Calculated properties

1. SrCa2As2 (P-3m1): r2SCAN + SOC intrinsic Seebeck coefficient at 900 K with DOS scattering -421 uV/K